Computed values

Task: estimate the r2SCAN+rVV10 shifted to the HSE06 gap result for Cu2Ga2Se7Cl8 in C2/c.
Answer: static index of refraction (electronic only) 2.11, high-frequency dielectric constant ε∞ 4.46, index of refraction n for 589 nm light 2.25, birefringence Δn at long wavelengths 0.150, birefringence (λ = 589 nm) 0.235 and direct-transition absorption onset at α = 1 × 10⁴ cm⁻¹ 2.75 eV

Q: What does r2SCAN with spin–orbit coupling give for Ti2MnNiPt2Ga2 in P-4m2?
A: The Ga orbital moment for magnetization along the c axis is 0.002 μ_B.

Task: estimate the r²SCAN result for LaGa3 in C2/m.
Answer: plasma energy 2.65 eV, r.m.s. Fermi speed 5.50 ×10⁵ m/s, bulk resistivity × electron mean free path 42.3 ×10⁻¹⁶ Ω m², minimum plasma frequency 1.99 eV, maximum plasma frequency 3.02 eV and product of resistivity and electron mean free path along the most favourable axis 34.5 ×10⁻¹⁶ Ω m²

Task: estimate the r²SCAN result for TaFeNiRh in Pmmm.
Answer: formation energy -0.32 eV/atom